Calculated properties

Li2LaV2O6 (P4/mmm) | r2SCAN | B0: 182 GPa